Q: What does r2SCAN give for the manganese gold gallium carbide Mn4AuGaC2 (P-6m2)?
A: The unit cell volume is 94.32 Å³ and the number of atoms in the cell is 8.

Task: estimate the r2SCAN+U result for Ba2Co2O5 (C2/c).
Answer: volume of the conventional unit cell 526.0 Å³ and number of formula units Z 4

Task: estimate the r2SCAN result for the Hf-Mn-Al compound HfMnAl (Amm2).
Answer: cell volume V 397.9 Å³ and number of formula units Z 8

Task: estimate the HSE06 result for the mercury lead sulfide HgPb3S4 (P-43m).
Answer: unit cell volume 266.4 Å³, number of formula units Z 1 and volume per atom 33.30 Å³

Q: What does r2SCAN+U give for PbFeZr(PO4)3 (R3c)?
A: The conventional cell volume (hexagonal axes, Z = 6) is 1529 Å³.

Q: What does HSE06 give for the rubidium thallium bromide Rb2TlBr3 (Immm)?
A: The conventional cell volume (12 atoms) is 491.8 Å³.

Task: estimate the LDA result for A15 Mo3Sn.
Answer: volume of the unit cell 127.5 Å³ and number of formula units Z 2

Q: What does rev-vdW-DF2 give for PtSeO3 (P2_1/m)?
A: The unit cell volume is 148.3 Å³ and the number of atoms in the cell is 10.

Q: What does PBEsol give for Bi3SbO2S4 (Cm)?
A: The volume of the unit cell is 440.9 Å³, the number of atoms in the cell is 20 and the volume per atom is 22.05 Å³.

Q: What does r2SCAN give for the Zr-Cr-In compound Zr2CrIn (P4/mmm)?
A: The conventional cell volume (4 atoms) is 79.40 Å³.

Task: estimate the r2SCAN result for NdZnSbO (P4/nmm).
Answer: unit cell volume 166.3 Å³, number of formula units Z 2 and volume per atom 20.79 Å³

Q: What does GFN1-xTB (tight binding) give for wurtzite silver(I) bromide?
A: The cell volume V (Z = 2) is 126.5 Å³.